## IrGe$_4$ [P3$_1$21], Au-for-Ir substitution, on 1 of 6 sublattice sites
AM05 results
remark: doubtful: it includes the strain energy of another functional's geometry
substitutional energy: 1.53 eV

## monolayer GaTe stacked on monolayer HfS$_3$
HSE06 with r2SCAN's spin-orbit shift results
calculated bandgap of HfS$_3$: 1.937 eV
calculated bandgap of GaTe: 2.105 eV

## WAuNi$_2$ [I-4m2]
MACE-MPA-0 (machine-learned potential) results
E$_{form}$: 0.19 eV per atom

## triclinic C₁₃H₁₂AgN₃S₂ [P1̄]
r2SCAN+rVV10 results
m$_h$* (4° from b): 2.4 mₑ
m$_h$* (12° from a*): 20 mₑ